Calculated properties

compound  space group  theory  result
WNi6Rh  I4/mmm  r2SCAN  ΔE_hull 79 meV atom⁻¹; E_coh 5.16 eV/atom; total density of states (TDOS) at EF 1.01 per eV per atom; bare Sommerfeld coefficient 19.12 mJ/(mol K²); mass density 11.48 g/cm3; formation enthalpy with spin-orbit coupling 0.005 eV/atom
V4InC2P  P-6m2  r2SCAN  ΔE_hull 40 meV atom⁻¹; E_coh 5.59 eV/atom; total density of states (TDOS) at EF 0.56 per eV per atom; bare Sommerfeld coefficient 10.64 mJ/(mol K²); mass density 6.40 g/cm3
Mg6CrVO8  P4/mmm  r2SCAN  ΔE_hull 93 meV atom⁻¹; E_coh 5.26 eV/atom; total density of states (TDOS) at EF 0.04 per eV per atom; bare Sommerfeld coefficient 1.4 mJ/(mol K²); mass density 4.09 g/cm3
Zr2NbSe4  C2/m  r2SCAN  ΔE_hull 79 meV atom⁻¹; E_coh 5.31 eV/atom; total density of states (TDOS) at EF 0.33 per eV per atom; bare Sommerfeld coefficient 5.46 mJ/(mol K²); mass density 6.29 g/cm3
Y3IrPtAl2Sn2  Amm2  r2SCAN  ΔE_hull 99 meV atom⁻¹; E_coh 5.25 eV/atom; total density of states (TDOS) at EF 0.39 per eV per atom; bare Sommerfeld coefficient 8.28 mJ/(mol K²); mass density 8.06 g/cm3; formation enthalpy with spin-orbit coupling -0.920 eV/atom
Ti8CrSb2  Immm  r2SCAN  ΔE_hull 85 meV atom⁻¹; E_coh 4.42 eV/atom; total density of states (TDOS) at EF 0.66 per eV per atom; bare Sommerfeld coefficient 17.1 mJ/(mol K²); mass density 5.90 g/cm3; formation enthalpy with spin-orbit coupling -0.236 eV/atom
Zr3Ti3SiAs2  P-62m  r2SCAN  ΔE_hull 0.0 meV atom⁻¹; E_coh 5.66 eV/atom; total density of states (TDOS) at EF 0.33 per eV per atom; bare Sommerfeld coefficient 7.02 mJ/(mol K²); mass density 6.24 g/cm3
Y5In2As  I4/mcm  r2SCAN  ΔE_hull 156 meV atom⁻¹; E_coh 4.20 eV/atom; total density of states (TDOS) at EF 0.62 per eV per atom; bare Sommerfeld coefficient 11.76 mJ/(mol K²); mass density 5.72 g/cm3